DFT results

Q: What does r²SCAN give for Sc₅PS₅ (C2/m, no. 12)?
A: The electrons per atom (filled shells, Sc 3d) is 1.8, the electrons per atom (filled shells, P 3p) is 4.1, the band centre from the Fermi level (filled shells, P 3p) is -3.61 eV, the electrons per atom (filled shells, S 3p) is 4.8 and the band centre from the Fermi level (filled shells, S 3p) is -4.50 eV.